When the yttrium rhodium silicide Y2Rh3Si (R-3m) is calculated with DFT-r2SCAN, the C11 is 262 GPa, the C12 is 81.6 GPa, the C13 is 104 GPa, the C33 is 281 GPa, the C44 is 32.6 GPa and the C14 is 2.6 GPa.